Calculated properties

r2SCAN+rVV10 run on CrTeBr (P3m1, trigonal) finished: Curie transition temperature = 182 K, mean-field transition temperature TMF = 421 K, paramagnetic Curie temperature θp = 421 K, magnon bandwidth = 120 meV, magnon stiffness = 53 meV Å², exchange stiffness A = 0.80 pJ/m
B3LYP run on MgZn15O16 (Cm, monoclinic) finished: calculated energy band gap = 2.94 eV
r2SCAN+D3(BJ) run on Na2YSbO4 (P2/m) finished: softest optical mode frequency at q = 0 (negative if unstable) = -203.8 cm-1, average high-frequency dielectric constant = 4.467, long-wavelength index of refraction (isotropic average) = 2.114
r2SCAN+rVV10 run on C8H6ClNO3 (P4_3, tetragonal) finished: nearest-neighbour bond length d(H–O) = 0.98 Å, nearest-neighbour bond length d(C–H) = 1.08 Å, nearest-neighbour bond length d(C–N) = 1.15 Å, nearest-neighbour bond length d(C–O) = 1.21 Å, smallest carbon–carbon separation d_min = 1.33 Å, nearest-neighbour bond length d(C–Cl) = 1.81 Å
PET-OMAD-S (machine-learned potential) run on PbCdSn2Se4 (P2/m, monoclinic), biaxial ε∥ = +1.6%, (001) plane finished: softest optical mode frequency at q = 0 (negative if unstable) = 33.73 cm-1
DFT (r2SCAN) run on PtAg4Au3 (C2/m, monoclinic) finished: average interband contribution to Im(ε) in the 800–2500 nm range = 20
DFT (r2SCAN) run on Zr5ZnSn3 (P6_3/mcm, hexagonal) finished: ρ_calc = 7.60 g cm⁻³, energy relative to competing phases = -49 meV atom⁻¹, crystal binding energy relative to isolated atoms = 5.06 eV per atom, total DOS at the Fermi energy = 0.67 per eV per atom
DFT (r2SCAN) run on La4Pt3Ga (Pmm2, orthorhombic) finished: ρλ along the worst axis = 34.8 ×10⁻¹⁶ Ω m²
r2SCAN+rVV10 run on B3 calcium monoselenide finished: ρ_calc = 2.84 g cm⁻³, energy relative to competing phases = 349 meV atom⁻¹, crystal binding energy relative to isolated atoms = 4.45 eV per atom; vs measured: CaSe (Fm-3m): cohesive energy = 185 kcal/mol (six-coordinate structure); CaSe (cubic, Fm-3m): density = 3.8 g/cm³ (298 K)
DFT-PBEsol run on Zr2Ag4Zn3(001) slab (Fmmm, orthorhombic), film 13.4 angstroms in thickness finished: surface energy = 1.36 J/m²
MACE-MPA-0 (machine-learned potential) run on SnGe3C (Imm2, orthorhombic) (remark: without LO-TO splitting) finished: highest Γ-point phonon frequency = 505 cm-1
hybrid DFT (HSE06) run on GeBO3 (P2_1/c, monoclinic) finished: calculated energy band gap = 6.03 eV